When Na₅LiC₆ (space group Imm2, #44) is calculated with r2SCAN, the volume of the unit cell (24 atoms) is 400.5 Å³ and the volume per atom is 16.69 Å³. We ran rev-vdW-DF2 on TaS₂ (space group R3̄m, #166) and found that its volume of the unit cell (hexagonal axes, 9 atoms) is 174.8 Å³. We ran r2SCAN+SOC on ZrTi₂N₃ (space group P6̄m2, #187) and found that its volume of the unit cell (Z = 2) is 124.2 Å³. We ran r2SCAN-L on PdCu₄Sn (space group F4̄3m, #216) and found that its volume of the unit cell is 336.2 Å³ and its number of formula units Z is 4. We ran PBE on La₂PtAlPb₂ (space group Imm2, #44) and found that its volume of the unit cell (Z = 2) is 336.9 Å³. We ran r2SCAN on L10 PdZn and found that its volume of the unit cell (2 atoms) is 27.84 Å³. When MgSiSb2 (space group Cm) is calculated with PBEsol, the volume of the unit cell (Z = 4) is 478.7 Å³. We ran r2SCAN on W₂NbIr (space group Ama2, #40) and found that its volume of the unit cell is 256.0 Å³ and its number of formula units Z is 4.